Within r2SCAN+rVV10, Cs2LiTlCl6 [Fm-3m] is found to have a hull distance of 0.0 meV atom⁻¹, a cohesive energy of 3.16 eV atom⁻¹, a crystal density of 4.16 g/cm3 and a DFT+SOC formation energy of -1.814 eV atom⁻¹.
Mn3Rh4Ta [P4/mmm] was studied in DFT-r2SCAN, where its position of the reflectivity dip equals 480 nm and its reflectance at the local minimum of the reflection spectrum equals 49 %.
CaCoN [P4/mmm] was studied in r2SCAN shifted to the HSE06 gap, where its computed absorption threshold measured from the band-gap energy equals 0.00 eV, its photon energy at which the direct absorption coefficient reaches 10 μm⁻¹ equals 1.05 eV and its maximum theoretical PV efficiency for a 0.5-micrometer-thick absorber (direct absorption only) equals 25.2 %.
Within MACE-MPA-0 (machine-learned potential), As2Lu3S [P-3m1] is found to have a min. optical phonon freq. at Γ (imag. as negative) of 68.56 1/cm.
Within r2SCAN+rVV10, inverse perovskite Ba3GeO [Pnma] is found to have an EFG tensor eigenvalue Vzz for Ge of 2.46 ×10²¹ V/m², a Ge-site field-gradient asymmetry parameter of 0.97, a magnitude of the Ge quadrupole coupling constant of 11.7 MHz, a highest NQR transition frequency for Ge of 1.79 MHz, an EFG tensor eigenvalue Vzz for O of -0.22 ×10²¹ V/m² and an O-site field-gradient asymmetry parameter of 0.95.
NbO10V3 [P-4m2] was studied in DFT-r2SCAN, where its powder SHG coefficient equals 0.34 pm/V, its max. d_SHG (all polarizations parallel) equals 0.47 pm/V and its Miller δ equals 0.004 pm/V.
Within DFT-r2SCAN, S6Sb2V3 [P6_3/mcm] is found to have a d ln M/d ln V of 10.6 and a bulk modulus of elasticity of 54.2 GPa.
trigonal GeO2(10-11) on a tetragonal BaSe3(001) substrate was studied in r2SCAN+rVV10 with HSE06 band edges, where its Ev(GeO2) - Ev(BaSe3) equals -3.28 eV and its Ec(GeO2) - Ec(BaSe3) equals 0.298 eV.
HfPd5 [Cmmm] (at the lattice parameters of Pd5Zn) was studied in DFT-r2SCAN, where its DOS near EF (about ±0.2 eV) equals 0.398 states/eV per atom.
Within DFT-r2SCAN, Ca8PN4 [F-43m] is found to have a mean net atomic charge of Ca from Bader analysis of 1.37 e, a mean net atomic charge of P from Bader analysis of -2.12 e and a mean net atomic charge of N from Bader analysis of -2.06 e.
Ga2Ti3W [P4/mmm] was studied in DFT-r2SCAN, where its Ti 3d PDOS at EF (states/eV/Ti atom) equals 0.62, its W 5d PDOS at EF (states/eV/W atom) equals 0.41, its Ga 4s PDOS at EF (states/eV/Ga atom) equals 0.006 and its Ga 4p PDOS at EF (states/eV/Ga atom) equals 0.14.
ordered Sn0.75Ge0.25S [R3] was studied in r2SCAN+rVV10, where its elastic shear modulus equals 8 GPa and its E equals 22 GPa.